Compound & Space group & Theory & Calculated band gap with spin-orbit coupling [eV] \\
\hline
orthorhombic Ag5Au6Sn & Immm & DFT (r2SCAN) & 0.00 \\